r2SCAN meta-GGA predicts that YCuSnSe3 (P21/m, #11) has a second-order elastic constant C46 of 2.9 GPa.